Simulation summary

PuZn2 (Fd-3m) was studied in r2SCAN, where its unscreened Drude plasma energy equals 2.49 eV, its lowest plasmon energy equals 12.75 eV, its plasmonic quality factor −ε_1/ε_2 at 633 nm equals 0.59, its solar absorptance of an opaque sample equals 34 %, its T_vis of a 10 nm film equals 23 % and its average interband dielectric loss factor ε″ over the 800–2500 nm band equals 58.
Co3RhIr2 (P21/m) was studied in r2SCAN, where its magnetic moment per atom equals 1.3 μB per atom.